| crystal | space group | case | functional | Curie temperature from the magnetic force theorem [K] |
|---|---|---|---|---|
| Co4Fe3Ti | P4/mmm | transition: Curie | PBE force theorem, Monte Carlo | 1310 |
| CoMnSc | Imma | transition: Curie | PBE force theorem, Monte Carlo | 576 |
| ordered CoRh2Ga0.5Al0.5 | R-3m | transition: Curie | PBE force theorem, Monte Carlo | 654 |